Calculated properties

## InSnTe in R-3m, two-dimensional crystal, 1 ML
PET-OMAD-S+D3(BJ) (machine-learned potential) results
cleavage energy: 0.47 J/m²